DFT results

With DFT-HSE06, we obtain for the F-B pair (F_{O}–B_{Si}) in sinoite (Si2N2O) (remark: B_Si–F_O(-2) is lower with its parts further apart; the host may rearrange around B_Si–F_O(-2)) a total spin moment for q = -2 of 0 μ_B.